Computed values

formula & symmetry & case & theory & remark & result \\
\hline
uranophane (CaU$_{2}$Si$_{2}$O$_{10}$(OH)$_{2}$·5H$_{2}$O) & No. 4 & - & r2SCAN & - & E$_{form}$ -2.08 eV per atom \\
orthorhombic Ca$_{2}$Pt$_{3}$Al$_{5}$ & No. 36 & - & r2SCAN & - & minimum platinum–aluminum bond distance d$_{min}$ 2.53 angstrom; minimum calcium–platinum bond distance d$_{min}$ 2.78 angstrom \\
monoclinic NaCrNpO$_{6}$ & No. 15 & - & r2SCAN & - & N$_{v}$ at 300 K 1.8e+20 per cm³; ΔE to next VB (same spin) 0.00 eV; absolute energy difference between the majority- and minority-spin VBMs 1.20 eV \\
triclinic C$_{5}$H$_{6}$N$_{6}$S$_{4}$ & No. 2 & - & r2SCAN+rVV10 & - & convex hull distance ΔE$_{hull}$ 240 meV/atom; atomisation energy per atom 4.39 eV per atom; mass density 1.88 g/cm3 \\
low clinoenstatite MgSiO$_{3}$ & - & Si antisite on the Mg site (SiMg), site 4e at 0.24 0.01 0.46 & HSE06 & further charges may be stable & full width at half maximum of the emission band at 300 K for hole capture at charge +1 0.99 eV \\
monoclinic MgCd$_{2}$Cl$_{6}$ & No. 12 & two-dimensional crystal, 1 layer & rVV10 & - & cleavage energy E$_{cl}$ 0.23 J/m^2 \\
tetragonal MgTi$_{2}$CrIr$_{2}$Al$_{2}$ & No. 115 & - & r2SCAN & - & minimum titanium–chromium bond distance d$_{min}$ 2.63 angstrom; minimum titanium–iridium bond distance d$_{min}$ 2.63 angstrom; minimum chromium–aluminum bond distance d$_{min}$ 2.64 angstrom; minimum iridium–aluminum bond distance d$_{min}$ 2.64 angstrom; minimum magnesium–aluminum bond distance d$_{min}$ 2.68 angstrom \\
rhombohedral BaP$_{2}$B$_{2}$O$_{7}$ & No. 166 & - & PBEsol & - & E$_{form}$ -2.39 eV per atom \\
PdAuCu3 & C2/c & - & SevenNet-l3i5 (machine-learned potential) & without LO-TO splitting & highest phonon wavenumber at q = 0 (without LO–TO splitting) 216 cm^-1 \\
orthorhombic Mg$_{7}$SiN$_{6}$ & No. 72 & hole transport & HSE06+SOC & - & Seebeck coefficient S at T = 300 K and doping concentration 1e+18 cm⁻³ 516 uV/K; Seebeck coefficient S at T = 300 K and doping concentration 1e+19 cm⁻³ 320 uV/K; Seebeck coefficient S at T = 300 K and doping concentration 1e+20 cm⁻³ 145 uV/K; Seebeck coefficient S at T = 300 K and doping concentration 1e+21 cm⁻³ 68 uV/K \\
amorphous Hf–Al–Zr–O (21.6 at.% Hf, 9.4 at.% Al, 3.8 at.% Zr and 65.1 at.% O) & - & - & r2SCAN+rVV10 & a learned potential made the glass & ρ 7.84 g/cm3 \\
wurtzite GaN & P63mc & S on N's site next to interstitial F & HSE06 & F_i can rearrange into a lower defect & E$_{b}$ (positive if bound) for E$_{F}$ at midgap 0.61 eV; E$_{b}$ (positive if bound) for E$_{F}$ at the CBM 0.61 eV; E$_{b}$ (positive if bound) for neutral pair from neutral constituents 3.14 eV \\